Co3Si (Cmcm); r2SCAN; minimum cobalt–silicon bond distance d_min 2.30 Å; first-neighbor distance r(Co–Co) 2.37 Å